Simulation summary

Compound  Space group  Method  Result
BaBOF<sub>3</sub>  P4<sub>1</sub>2<sub>1</sub>2, #92  DFT (r2SCAN)  net spin moment 0.00 μB/atom
Na1 S6 Ta1 W2  P6̄2m  DFT (r2SCAN)  mean atomic volume 20.4 Å³ per atom